Simulation summary

tetragonal CsCaTaO4 [No. 82] was studied in r2SCAN meta-GGA, where its volume of the unit cell (14 atoms) equals 360.2 Å³.

monoclinic K2ZnSnSeTe3 [No. 8] was studied in MACE-MPA-0 (machine-learned potential), where its volume of the unit cell (Z = 2) equals 591.0 Å³ and its volume per atom equals 36.93 Å³.

orthorhombic HfRh6Au2 [No. 71] was studied in SOGGA, where its volume of the unit cell equals 263.4 Å³, its number of formula units Z equals 2 and its volume per atom equals 14.63 Å³.

tetragonal Ti2ScAlO6 [No. 123] was studied in MACE-MPA-0 (machine-learned potential), where its volume of the unit cell (Z = 1) equals 110.1 Å³ and its volume per atom equals 11.01 Å³.

orthorhombic CdBiS2Cl [No. 62] was studied in DFT (PBEsol), where its volume of the unit cell (Z = 4) equals 464.7 Å³ and its volume per atom equals 23.24 Å³.

Within PET-OMat-S (machine-learned potential), tetragonal ZrMoRu [No. 107] is found to have a volume of the unit cell (Z = 2) of 102.7 Å³.

orthorhombic KInS2 [No. 33] was studied in r2SCAN meta-GGA, where its volume of the unit cell (16 atoms) equals 457.2 Å³.

Within PET-OMAD-S (machine-learned potential), monoclinic Cd2Mg2SSe3 [No. 8] is found to have a volume of the unit cell of 420.0 Å³ and a number of atoms in the cell of 16.

cubic Ba3PCl3 [No. 221] was studied in DFT (PBEsol), where its volume of the unit cell (7 atoms) equals 250.3 Å³.

Within PET-OMat-S (machine-learned potential), α-quartz BeF2 is found to have a volume of the unit cell (Z = 3) of 107.1 Å³ and a volume per atom of 11.90 Å³.

Within SevenNet-0 (machine-learned potential), trigonal YOF is found to have a volume of the unit cell (hexagonal axes, Z = 6) of 243.5 Å³ and a volume per atom of 13.53 Å³.

tetragonal CsLiCdSe2 [No. 119] was studied in PET-OMat-S (machine-learned potential), where its volume of the unit cell (Z = 2) equals 296.5 Å³.

tetragonal MgHfIr2 [No. 123] was studied in r2SCAN meta-GGA, where its volume of the unit cell equals 63.96 Å³ and its number of formula units Z equals 1.

monoclinic Ag6InGa5 [No. 12] was studied in r2SCAN meta-GGA, where its volume of the unit cell equals 425.8 Å³ and its number of formula units Z equals 2.

Sc5Si3 [I4/mcm] was studied in MACE-MPA-0 (machine-learned potential), where its volume of the unit cell (32 atoms) equals 615.3 Å³.

Within r2SCAN+rVV10, orthorhombic Hg2CdSeS2 [No. 44] is found to have a volume of the unit cell (Z = 2) of 317.8 Å³.

Zr3N2S [P63/mmc] was studied in r2SCAN+rVV10, where its volume of the unit cell equals 164.8 Å³ and its number of atoms in the cell equals 12.

Si4CGe3 [P3m1] was studied in SevenNet-l3i5 (machine-learned potential), where its volume of the unit cell (Z = 1) equals 151.4 Å³.

tetragonal BaSn [No. 123] was studied in r2SCAN meta-GGA, where its volume of the unit cell equals 73.01 Å³, its number of atoms in the cell equals 2 and its volume per atom equals 36.51 Å³.

TaMoN2 [P3m1] was studied in PET-MAD-S 1.6 (machine-learned potential), where its volume of the unit cell (Z = 2) equals 99.59 Å³ and its volume per atom equals 12.45 Å³.

Within AM05, C14 Laves phase TaFe2 is found to have a volume of the unit cell (Z = 4) of 147.1 Å³.

SiS2 [Pa-3] was studied in r2SCAN+D3(BJ), where its volume of the unit cell equals 184.3 Å³, its number of formula units Z equals 4 and its volume per atom equals 15.36 Å³.

Within DFT (PBE), SiSe2 [P42/mnm] is found to have a volume of the unit cell (Z = 2) of 133.3 Å³.

Within r2SCAN meta-GGA, Nd2ZnO4 [P42/ncm] is found to have a volume of the unit cell of 379.1 Å³, a number of atoms in the cell of 28 and a volume per atom of 13.54 Å³.

Within DFT (PBEsol), ScAl3O6 [Cm] is found to have a volume of the unit cell of 192.9 Å³ and a number of atoms in the cell of 20.

HfTaNbC3 [I4mm] was studied in MACE-MPA-0 (machine-learned potential), where its volume of the unit cell equals 140.1 Å³, its number of formula units Z equals 2 and its volume per atom equals 11.68 Å³.

trigonal IrTe2 [No. 164] was studied in r2SCAN+D4, where its volume of the unit cell equals 73.23 Å³, its number of atoms in the cell equals 3 and its volume per atom equals 24.41 Å³.

Within r2SCAN+D4, hexagonal AsBr3Cl2 [No. 194] is found to have a volume of the unit cell of 378.2 Å³ and a number of atoms in the cell of 12.

Within DFT (PBEsol), cubic Li2HgSn [No. 216] is found to have a volume of the unit cell of 303.2 Å³ and a number of formula units Z of 4.

Within HSEsol, monoclinic BaCuBSe3 [No. 4] is found to have a volume of the unit cell of 297.8 Å³ and a number of formula units Z of 2.

Within DFT (PBE), monoclinic Mn3ZnF8 [No. 10] is found to have a volume of the unit cell of 160.0 Å³, a number of formula units Z of 1 and a volume per atom of 13.33 Å³.

Within r2SCAN meta-GGA, LiPd [Cmmm] is found to have a volume of the unit cell of 55.16 Å³, a number of formula units Z of 2 and a volume per atom of 13.79 Å³.